First-principles data

Crystal  Symmetry  Theory  Remark  Net magnetic moment [μB/formula unit]
monoclinic Ag2NiPbO4  #10  PBEsol  not the ground state  1.91
monoclinic Fe9Ge  #12  LDA  -  20.39
rhombohedral FePdNi2  #160  r²SCAN  another spin order may be lower  4.72
tetragonal Na11O4N  #87  r²SCAN  -  0.00
tetragonal MgZr2Co2  #127  r²SCAN  -  0.00
Sc4GeS3  Cmmm  r²SCAN  -  0.00
rhombohedral Ba4CuO4  #166  r²SCAN  the magnetic order is undecided  0.92
tetragonal BaSrCaFeO6  #131  r2SCAN+rVV10  another spin order may be lower  4.0
tetragonal NaCa3Cd4  #123  r²SCAN  -  0.00
Fe2Ni3  I4/mmm  PBEsol  -  6.97
tetragonal Co2Pt2PdNi  #99  PBEsol  another spin order may be lower  5.49
monoclinic CdPtO2(OH)2  #12  r²SCAN  -  0.00
orthorhombic TiCrSn2O8  #71  PBEsol  another spin order may be lower  2.00
rhombohedral Ti2V2O9  #166  r²SCAN  -  0.00
rhombohedral As2Se3  #166  r2SCAN+D4  -  0.00
tetragonal Mg2NiH4  #111  r²SCAN  -  0.00
hexagonal VSn2  #181  v2-sregTM  another spin order may be lower  0.91
hexagonal Na2W6N9  #189  r²SCAN  -  0.00
hexagonal YbHF  #189  r²SCAN  -  0.00
orthorhombic TiO(C2O4)  #44  r2SCAN+rVV10  -  0.00
rhombohedral CsAu2Zn  #166  r²SCAN  -  0.00
cubic Ca2NiO4  #227  N12  another spin order may be lower  4.00
rhombohedral Mn4Mo3O13  #146  r2SCAN+U  -  0.00
trigonal Tm3W2O3S4Cl3  #143  vdW-DF-cx  4f moments left out  0.00